Calculated properties

* HfVO4 (Cmmm): SevenNet-0 (machine-learned potential) unit cell volume 138.6 Å³, number of formula units Z 2